According to r²SCAN+SOC, electrons in Mg(BF4)F (space group C2/c) has a highest power factor over relaxation time (300 K) of 3.3 ×10¹⁰ W/(m K² s), a highest power factor over relaxation time (600 K) of 9.3 ×10¹⁰ W/(m K² s) and a highest power factor over relaxation time (900 K) of 17 ×10¹⁰ W/(m K² s).